DFT results

According to MS2, Cd4As2Br3 [Pa-3] has a cell volume V of 2043 Å³, a number of formula units Z of 8 and a volume per atom of 28.37 Å³. According to PET-OMAD-S (machine-learned potential), GaAlSb2 [P3m1] has a cell volume V of 115.3 Å³, a number of atoms in the cell of 4 and a volume per atom of 28.82 Å³. According to hybrid DFT (HSE06), YRhC2 [C2] has a cell volume V (Z = 2) of 105.6 Å³ and a volume per atom of 13.20 Å³. At the r²SCAN+rVV10 level, simple cubic arsenic shows a cell volume V of 19.66 Å³ and a number of atoms in the cell of 1. According to MACE-MPA-0 (machine-learned potential), Ba2Ca2Hf3TiO12 [P-4] has a cell volume V (20 atoms) of 271.7 Å³. According to hybrid DFT (HSE06), LaNi3Zn2 [P6/mmm] has a cell volume V of 92.97 Å³, a number of formula units Z of 1 and a volume per atom of 15.49 Å³. At the DFT (r2SCAN) level, IrCoPbO6 [P-31m] (remark: doubtful: the cell may not be fully relaxed) shows a cell volume V of 206.8 Å³, a number of formula units Z of 2 and a volume per atom of 11.49 Å³. At the DFT-PBEsol level, Mg2Ru2Al [I4/mmm] shows a cell volume V (Z = 2) of 155.7 Å³. At the r²SCAN+rVV10 level, iodine trichloride [P-1] shows a cell volume V of 236.1 Å³ and a number of formula units Z of 2. At the hybrid DFT (HSE06) level, Sc2Ag2AlIn [Pm] shows a cell volume V of 120.4 Å³ and a number of formula units Z of 1. At the r²SCAN+U+rVV10 level, Cu5CdSi8O20(OH)4 [P-1] shows a cell volume V of 458.2 Å³ and a number of formula units Z of 1. According to DFT (r2SCAN), Fe19As10 [P4] has a cell volume V of 410.1 Å³ and a number of atoms in the cell of 29. At the HISS level, ZrNbSi2 [P21/m] shows a cell volume V (8 atoms) of 129.1 Å³. At the DFT-PBEsol level, LaSc2In2N5 [C2/m] shows a cell volume V (Z = 2) of 262.2 Å³. At the DFT (LDA) level, FeCo6Ge [P-6m2] shows a cell volume V of 82.35 Å³ and a number of formula units Z of 1. At the DFT-PBEsol level, PbSiGe6 [I-4] shows a cell volume V (Z = 2) of 388.5 Å³.